Computed values

hexagonal Cs2OsO3 (P63/mmc, hexagonal) was studied in r²SCAN+rVV10 shifted to the HSE06 gap, where its long-wavelength index of refraction equals 1.77, its electronic dielectric constant equals 3.13, its real refractive index (589 nm) equals 1.81, its optical birefringence (λ → ∞) equals 0.065, its refractive-index anisotropy at 589 nm equals 0.063 and its Abbe value equals 23.
Within r²SCAN with HSE06 band edges, a vanadium substitutional on Li in tetragonal Li2CN2 (I4/mmm, tetragonal) (under the most favorable growth conditions for the defect) is found to have a formation energy (EF = Eg/2) of 3.66 eV.